{"formula": "triclinic K5Mo4O16Sb", "sg": "P-1", "case": "start: r²SCAN", "xc": "G0W0@r2SCAN", "min. Eg^dir (G0W0, r2SCAN start) [eV]": 5.67, "energy difference between the lowest direct and fundamental quasiparticle gaps (G₀W₀, r²SCAN starting point) [eV]": 0.02}
{"formula": "hexagonal Al4C4Hf", "sg": "P63mc", "case": "start: r²SCAN", "xc": "G0W0@r2SCAN", "min. Eg^dir (G0W0, r2SCAN start) [eV]": 1.46, "energy difference between the lowest direct and fundamental quasiparticle gaps (G₀W₀, r²SCAN starting point) [eV]": 0.72}